Computed values

With SCAN, we obtain for dry ice (carbon dioxide) (remark: doubtful: it includes the strain energy of another functional's geometry) an energy per atom referenced to the Cmce structure of -8.25 meV/atom.